Simulation summary

TaNb2Zn [P4mm] was studied in r2SCAN meta-GGA, where its shortest Ta–Zn distance equals 2.80 angstrom, its shortest Nb–Zn distance equals 2.81 angstrom and its shortest Nb–Nb distance equals 2.82 angstrom.